{"formula": "CaAu2Al", "sg": "R-3m", "xc": "r²SCAN", "unit cell volume (hexagonal axes) [Å³]": 260.0, "number of formula units Z": 3}
{"formula": "tetragonal CaCo₂Si₂ (calcium cobalt silicide)", "sg": "I4/mmm, tetragonal", "xc": "r²SCAN", "unit cell volume [Å³]": 147.1, "number of atoms in the cell": 10}
{"formula": "rhombohedral ReCl₃ (rhenium chloride)", "sg": "R3̄m, rhombohedral", "xc": "optB86b-vdW", "unit cell volume (hexagonal axes) [Å³]": 1835, "number of atoms in the cell": 72}
{"formula": "cubic BLaO₃", "sg": "Pm3̄m, cubic", "xc": "r²SCAN", "unit cell volume (Z = 1) [Å³]": 46.90}
{"formula": "orthorhombic N₂OTi₂", "sg": "Cmc2₁, orthorhombic", "xc": "PBE", "unit cell volume [Å³]": 333.9, "number of atoms in the cell": 20}
{"formula": "monoclinic HfTiO₄ (hafnium titanium oxide)", "sg": "P2₁/c, monoclinic", "xc": "r²SCAN", "unit cell volume [Å³]": 283.2, "number of atoms in the cell": 24}
{"formula": "monoclinic W₃MoSi₈ (tungsten molybdenum silicide)", "sg": "P2/m, monoclinic", "xc": "PBEsol", "unit cell volume [Å³]": 160.3, "number of formula units Z": 1}
{"formula": "trigonal RbTlRuBr₆ (rubidium thallium ruthenium bromide)", "sg": "P312, trigonal", "xc": "r²SCAN+rVV10", "unit cell volume (Z = 1) [Å³]": 310.8, "volume per atom [Å³]": 34.53}
{"formula": "triclinic Hf₃S₄SeTe", "sg": "P1, triclinic", "xc": "HSE06+D3", "unit cell volume [Å³]": 225.2, "number of formula units Z": 1, "volume per atom [Å³]": 25.02}
{"formula": "orthorhombic Y₂ScInN₄ (yttrium scandium indium nitride)", "sg": "Cccm, orthorhombic", "xc": "PBE", "unit cell volume [Å³]": 433.9, "number of formula units Z": 4, "volume per atom [Å³]": 13.56}
{"formula": "Ra3CdSi2O8", "sg": "P-3m1", "xc": "r²SCAN", "unit cell volume [Å³]": 222.2, "number of formula units Z": 1, "volume per atom [Å³]": 15.87}
{"formula": "W2B", "sg": "I4/mcm", "xc": "r²SCAN", "unit cell volume [Å³]": 147.1, "number of formula units Z": 4}